Formula & System & Theory & Remark & Result \\
\hline
Si₂N₂O glass & interstitial Ca atom & HSE06 & this method failed its lab check in oxides; a learned potential made the glass; the carrier often lies away from the defect & standard deviation over sites of the transition level above valence band (+2/+1) 0.46 eV; standard deviation over sites of the transition level above valence band (+2/0) 0.43 eV \\
HfSiO₄ glass & interstitial H atom & HSE06 & this method failed its lab check; a learned potential made the glass & standard deviation over sites of the transition level above valence band (+1/-1) 0.17 eV \\
Si₄N₂O₅ glass & interstitial Cu atom & HSE06 & this method failed its lab check in oxides; a learned potential made the glass; HSE06 spreads holes too much in silica; often metastable & standard deviation over sites of the transition level above valence band (+2/+1) 0.26 eV \\
Al₂O₃ glass & Ge on the Al site & HSE06 & this method failed its lab check; a learned potential made the glass & standard deviation over sites of the transition level above valence band (+1/0) 0.43 eV; standard deviation over sites of the transition level above valence band (0/-1) 0.31 eV; standard deviation over sites of the transition level above valence band (+1/-1) 0.16 eV \\